DFT results

r²SCAN run on RhSnSbO₆ [P4₂nm] finished: one-dimensional rms displacement of Rh atoms at 0 K = 0.028 angstrom, one-dimensional rms displacement of Sn atoms at 0 K = 0.029 angstrom, one-dimensional rms displacement of Sb atoms at 0 K = 0.027 angstrom, one-dimensional rms displacement of O atoms at 0 K = 0.053 angstrom
r²SCAN run on AgAlSe2 [P3m1] finished: one-dimensional rms displacement of Ag atoms at 0 K = 0.072 angstrom, one-dimensional rms displacement of Al atoms at 0 K = 0.055 angstrom, one-dimensional rms displacement of Se atoms at 0 K = 0.042 angstrom
r²SCAN run on hcp lutecium finished: one-dimensional rms displacement of Lu atoms at 0 K = 0.035 angstrom
r²SCAN run on Dy₂Fe₂Si₂C [C2/m] finished: one-dimensional rms displacement of Dy atoms at 0 K = 0.031 angstrom, one-dimensional rms displacement of Fe atoms at 0 K = 0.038 angstrom, one-dimensional rms displacement of Si atoms at 0 K = 0.048 angstrom, one-dimensional rms displacement of C atoms at 0 K = 0.055 angstrom
r²SCAN run on strontium tantalum nitride Sr₂TaN₃ [C2/c] finished: one-dimensional rms displacement of Sr atoms at 0 K = 0.042 angstrom, one-dimensional rms displacement of Ta atoms at 0 K = 0.028 angstrom, one-dimensional rms displacement of N atoms at 0 K = 0.062 angstrom
r²SCAN run on La2TeF4 [R-3m] finished: one-dimensional rms displacement of La atoms at 0 K = 0.034 angstrom, one-dimensional rms displacement of Te atoms at 0 K = 0.038 angstrom, one-dimensional rms displacement of F atoms at 0 K = 0.064 angstrom
r²SCAN run on beta-Y₅Mg₂₄ finished: one-dimensional rms displacement of Y atoms at 0 K = 0.044 angstrom, one-dimensional rms displacement of Mg atoms at 0 K = 0.066 angstrom
r2SCAN+rVV10 run on magnesium manganese selenide MgMnSe₂ [P4̄m2] finished: one-dimensional rms displacement of Mg atoms at 0 K = 0.061 angstrom, one-dimensional rms displacement of Mn atoms at 0 K = 0.052 angstrom, one-dimensional rms displacement of Se atoms at 0 K = 0.047 angstrom
r2SCAN+U+rVV10 run on Cr2O5 [Pmmn] finished: one-dimensional rms displacement of Cr atoms at 0 K = 0.040 angstrom, one-dimensional rms displacement of O atoms at 0 K = 0.063 angstrom
r2SCAN+U run on copper indium chromium oxide Cu₂InCrO₄ [P3̄m1] finished: one-dimensional rms displacement of Cu atoms at 0 K = 0.050 angstrom, one-dimensional rms displacement of In atoms at 0 K = 0.033 angstrom, one-dimensional rms displacement of Cr atoms at 0 K = 0.037 angstrom, one-dimensional rms displacement of O atoms at 0 K = 0.051 angstrom
r²SCAN run on Mg₇Si₂O₈(OH)₆ [P6₃] finished: one-dimensional rms displacement of Mg atoms at 0 K = 0.050 angstrom, one-dimensional rms displacement of H atoms at 0 K = 0.129 angstrom, one-dimensional rms displacement of Si atoms at 0 K = 0.040 angstrom, one-dimensional rms displacement of O atoms at 0 K = 0.055 angstrom
r²SCAN run on Al₂(CN₂)₃ [R3̄c] finished: one-dimensional rms displacement of Al atoms at 0 K = 0.046 angstrom, one-dimensional rms displacement of C atoms at 0 K = 0.054 angstrom, one-dimensional rms displacement of N atoms at 0 K = 0.057 angstrom
r²SCAN run on orthorhombic strontium zirconium oxide [Pnma] finished: one-dimensional rms displacement of Sr atoms at 0 K = 0.042 angstrom, one-dimensional rms displacement of Zr atoms at 0 K = 0.032 angstrom, one-dimensional rms displacement of O atoms at 0 K = 0.060 angstrom
r²SCAN run on octalithium plumbate [R3̄] finished: one-dimensional rms displacement of Li atoms at 0 K = 0.083 angstrom, one-dimensional rms displacement of Pb atoms at 0 K = 0.028 angstrom, one-dimensional rms displacement of O atoms at 0 K = 0.058 angstrom
r2SCAN+rVV10 run on BaLaAgTe₂Se [Cmcm] finished: one-dimensional rms displacement of Ag atoms at 0 K = 0.048 angstrom, one-dimensional rms displacement of Ba atoms at 0 K = 0.042 angstrom, one-dimensional rms displacement of La atoms at 0 K = 0.037 angstrom, one-dimensional rms displacement of Te atoms at 0 K = 0.040 angstrom, one-dimensional rms displacement of Se atoms at 0 K = 0.044 angstrom
r²SCAN run on Ba₂PN₃ [P1̄] finished: one-dimensional rms displacement of Ba atoms at 0 K = 0.039 angstrom, one-dimensional rms displacement of P atoms at 0 K = 0.042 angstrom, one-dimensional rms displacement of N atoms at 0 K = 0.062 angstrom
r²SCAN run on copper cobalt gallium selenide CuCo₄GaSe₈ [F4̄3m] finished: one-dimensional rms displacement of Cu atoms at 0 K = 0.047 angstrom, one-dimensional rms displacement of Co atoms at 0 K = 0.037 angstrom, one-dimensional rms displacement of Ga atoms at 0 K = 0.041 angstrom, one-dimensional rms displacement of Se atoms at 0 K = 0.037 angstrom
r²SCAN run on V3Sn [Pm-3n] finished: one-dimensional rms displacement of V atoms at 0 K = 0.042 angstrom, one-dimensional rms displacement of Sn atoms at 0 K = 0.033 angstrom
r²SCAN run on barium yttrium magnesium oxide BaY₂MgO₅ [Immm] finished: one-dimensional rms displacement of Ba atoms at 0 K = 0.038 angstrom, one-dimensional rms displacement of Y atoms at 0 K = 0.034 angstrom, one-dimensional rms displacement of Mg atoms at 0 K = 0.050 angstrom, one-dimensional rms displacement of O atoms at 0 K = 0.059 angstrom
r²SCAN run on Sr3EuRhO6 [R-3c] finished: one-dimensional rms displacement of Sr atoms at 0 K = 0.039 angstrom, one-dimensional rms displacement of Eu atoms at 0 K = 0.031 angstrom, one-dimensional rms displacement of Rh atoms at 0 K = 0.030 angstrom, one-dimensional rms displacement of O atoms at 0 K = 0.058 angstrom
r2SCAN+rVV10 run on K2ZnTe2 [Ibam] finished: one-dimensional rms displacement of K atoms at 0 K = 0.068 angstrom, one-dimensional rms displacement of Zn atoms at 0 K = 0.051 angstrom, one-dimensional rms displacement of Te atoms at 0 K = 0.045 angstrom
r2SCAN+rVV10 run on AgMn₂GeTe₄ [I4̄2m] finished: one-dimensional rms displacement of Ag atoms at 0 K = 0.055 angstrom, one-dimensional rms displacement of Mn atoms at 0 K = 0.055 angstrom, one-dimensional rms displacement of Ge atoms at 0 K = 0.048 angstrom, one-dimensional rms displacement of Te atoms at 0 K = 0.046 angstrom
r2SCAN+U run on nickel platinum iridium oxide NiPtIrO₆ [P3̄1c] finished: one-dimensional rms displacement of Ni atoms at 0 K = 0.041 angstrom, one-dimensional rms displacement of Pt atoms at 0 K = 0.025 angstrom, one-dimensional rms displacement of Ir atoms at 0 K = 0.026 angstrom, one-dimensional rms displacement of O atoms at 0 K = 0.052 angstrom
r²SCAN run on lithium erbium sulfide LiErS₂ [R3̄m] finished: one-dimensional rms displacement of Li atoms at 0 K = 0.115 angstrom, one-dimensional rms displacement of Er atoms at 0 K = 0.034 angstrom, one-dimensional rms displacement of S atoms at 0 K = 0.050 angstrom